Simulation summary

crystal & symmetry & functional & result \\
\hline
orthorhombic Ba$_4$FeRuO$_8$ & Cmmm & r2SCAN+U & m$_h$* along c 3.0 m0; a-axis hole mass m$_h$,a 8.2 m0; m$_h$* (∥ b) 16 m0 \\
tetragonal zinc cadmium selenocyanate & I$\bar{4}$ & r²SCAN & basal-plane hole effective mass 9.7 m0; m$_h$* along c 4.1 m0 \\
C28H32O4S2 & P-1 & r2SCAN+rVV10 & a-axis hole mass m$_h$,a 0.51 m0; hole effective mass m$_h$* at 3° from the b* axis 7.8 m0 \\
orthorhombic CsReCl$_4$ & Ama2 & r2SCAN+rVV10 & a-axis hole mass m$_h$,a 43 m0 \\
rhombohedral FrYS$_2$ & R$\bar{3}$m & r2SCAN+rVV10 & basal-plane hole effective mass 1.2 m0; m$_h$* along c 1.3 m0 \\
Li2HgSiTe4 & I-42m & r2SCAN+rVV10 & basal-plane hole effective mass 0.76 m0; m$_h$* along c 1.5 m0 \\
Na2CaP4O12 & P4/nbm & r²SCAN & basal-plane hole effective mass 2.3 m0; m$_h$* along c 1.7 m0 \\
AuBaKS2 & P2/c & r2SCAN+rVV10 & hole effective mass m$_h$* at 6° from [100] 0.80 m0; m$_h$* (∥ b) 1.6 m0; hole effective mass m$_h$* at 6° from the (001) normal 3.7 m0 \\
triclinic V$_5$W$_3$O$_{20}$ & P$\bar{1}$ & r2SCAN+U & hole effective mass m$_h$* at 3° from [100] 2.4 m0; m$_h$* (3° from b) 8.3 m0; hole effective mass m$_h$* at 4° from the (001) normal 12 m0 \\
Ag2CdGeTeSe3 & Cm & r2SCAN+rVV10 & m$_h$* (∥ b) 0.19 m0; hole effective mass m$_h$* at 9° from the (001) normal 0.90 m0; hole effective mass m$_h$* at 9° from [100] 6.5 m0 \\
TlZn3GaO6 & R3m & r²SCAN & basal-plane hole effective mass 1.8 m0 \\
tetragonal HfTi$_2$Pt$_4$Sb$_4$ & I$\bar{4}$2m & r²SCAN & basal-plane hole effective mass 0.96 m0; m$_h$* along c 1.2 m0 \\
monoclinic BiAs$_3$Se$_6$ & P2$_1$/m & r2SCAN+rVV10 & m$_h$* (∥ b) 0.44 m0; hole effective mass m$_h$* at 16° from [100] 0.64 m0; hole effective mass m$_h$* at 16° from the (001) normal 4.2 m0 \\
rhombohedral Na$_4$AlCr$_3$O$_8$ & R$\bar{3}$m & r2SCAN+U & basal-plane hole effective mass 4.3 m0; m$_h$* along c 7.9 m0 \\
HgIn2Se4 & I-4 & r2SCAN+rVV10 & basal-plane hole effective mass 0.60 m0; m$_h$* along c 0.74 m0 \\
tetragonal Cs$_2$TlPaF$_8$ & I$\bar{4}$m2 & r²SCAN & basal-plane hole effective mass 3.0 m0 \\
rhombohedral KPuBr$_6$ & R$\bar{3}$ & r2SCAN+rVV10 & basal-plane hole effective mass 8.4 m0; m$_h$* along c 11 m0 \\
tetragonal CsCdBrCl$_2$ & P4/mmm & r2SCAN+rVV10 & basal-plane hole effective mass 1.4 m0; m$_h$* along c 0.39 m0 \\
monoclinic CsAlSnF$_6$ & Cm & r²SCAN & a-axis hole mass m$_h$,a 1.6 m0; m$_h$* (∥ b) 1.7 m0 \\
monoclinic LiMnP$_2$S$_6$ & C2/c & r2SCAN+rVV10 & effective hole mass 22° away from the [101] direction 4.5 m0; m$_h$* (∥ b) 6.0 m0; effective hole mass 7° away from the [10$\bar{1}$] direction 14 m0 \\
triclinic C$_5$H$_8$ClN$_5$O$_6$ & P$\bar{1}$ & r2SCAN+rVV10 & m$_h$ at 11° to [001] 3.5 m0; effective mass of holes at 11° to the bc-plane normal 4.9 m0 \\
tetragonal Na$_4$PbS$_4$ & P$\bar{4}$2$_1$c & r²SCAN & basal-plane hole effective mass 1.4 m0; m$_h$* along c 2.3 m0 \\
tetragonal Ba$_3$Cu$_2$HgO$_6$ & P4/mmm & r²SCAN & basal-plane hole effective mass 0.33 m0 \\
orthorhombic PuBr$_2$Cl$_2$ & Cmmm & r2SCAN+rVV10 & m$_h$* (∥ b) 1.9 m0; a-axis hole mass m$_h$,a 7.5 m0; m$_h$* along c 7.6 m0 \\